Simulation summary

We ran HSE06 on the (10-11) surface of BaSi2 (space group P6/mmm) (8.7 Å film) and found that its density of states within about 0.2 eV of the Fermi energy is 0.320 states/eV per atom.
When the N-Zn pair (N_{O}–Zn_{In}) in cubic In2O3 is calculated with HSE06, the transition level (-1/+1) above E_v is 2.23 eV and the transition level (-1/+1) below E_c is 0.37 eV.
We ran r2SCAN with spin–orbit coupling on Cs2ThMo3O12 (space group Pnnm) and found that its energy separation of the spin-split valence bands is 0.00 meV, its valence-band spin-splitting coefficient α is 0.00 eV Å, its spin-orbit-induced spin splitting in the conduction band is 0.00 meV and its linear spin-splitting coefficient of the conduction band is 0.00 eV Å.
When a P-on-S substitution (P_{S}) in sulvanite-type Cu3TaS4 is calculated with HSE06 (remark: further charges may be stable), the acceptor ionization energy (-1/0) is 0.91 eV and the acceptor level (-1/0) below E_c is 2.01 eV.
We ran HSE06 with spin–orbit coupling on YIrGe2 (space group Immm) and found that its Seebeck coefficient S (undoped, DOS scattering, 300 K) is -15 μV K⁻¹, its Seebeck coefficient S (undoped, DOS scattering, 600 K) is -15 μV K⁻¹ and its Seebeck coefficient S (undoped, DOS scattering, 900 K) is -13 μV K⁻¹.
When Sr3Zn2P4 (space group C2/m) (at 300 K) is calculated with r2SCAN, the κ_L along a in a single 100 nm grain is 2.1 W/(m K), the single-grain lattice thermal conductivity κ_l (b axis, 100 nm grain) is 3.0 W/(m K) and the lattice thermal conductivity along the c axis within a single 100 nm grain is 1.9 W/(m K).
We ran anisotropic Eliashberg theory in r2SCAN on SrRuSi2 (space group P21/m) and found that its anisotropic Migdal–Eliashberg critical temperature T_c (r²SCAN, SOC-corrected where applicable) is 0.0 K.
When V3(P2S6)2 (space group C2) is calculated with HSE06, the computed bandgap is 0.83 eV.
We ran r2SCAN on β-LiAsSe2 and found that its convex hull distance ΔE_hull is 0.0 meV/atom, its energy of cohesion is 3.01 eV atom⁻¹ and its density is 4.37 g/cm^3.
We ran r2SCAN on Y6MgSn2S14 (space group P3) and found that its convex hull distance ΔE_hull is 31 meV/atom, its energy of cohesion is 5.05 eV atom⁻¹, its density is 4.06 g/cm^3 and its energy of formation including the spin-orbit interaction is -1.813 eV atom⁻¹.
When Zr6Pd7Ga16 (space group Fm-3m) is calculated with r2SCAN, the net spin moment is 0.00 Bohr magnetons per atom.
We ran r2SCAN on CaLa4Al2 (space group R-3m) and found that its (ρλ)_max (worst transport axis) is 29.4 ×10⁻¹⁶ Ω m².
When Rb3Mg2H7 (space group I4/mmm) is calculated with HSE06, the computed direct gap E_g^dir is 4.69 eV and the computed E_g (with SOC) is 4.25 eV.
When chalcopyrite BeSnAs2 (space group I-42d) is calculated with HSE06, the computed bandgap is 1.33 eV.
When Pd7Zn (space group Fm-3m) is calculated with r2SCAN, the imaginary part of the interband dielectric function at 0.5 eV is 81, the imaginary part of the interband dielectric function at 0.75 eV is 53, the imaginary part of the interband dielectric function at 1 eV is 38, the imaginary part of the interband dielectric function at 1.25 eV is 29, the imaginary part of the interband dielectric function at 1.5 eV is 25 and the imaginary part of the interband dielectric function at 2 eV is 15.
When the Mössbauer hyperfine parameters of 119Sn in Cs2Hg2SnCl4 (space group I4/mmm) is calculated with r2SCAN+rVV10, the δ(Sn) relative to CaSnO3 or SnO2 is 3.36 mm/s, the Sn Mössbauer ΔE_Q is 2.06 mm/s, the principal component of the electric field gradient at the tin site is -24.8 ×10²¹ V/m² and the EFG asymmetry parameter η at the Sn site is 0.00.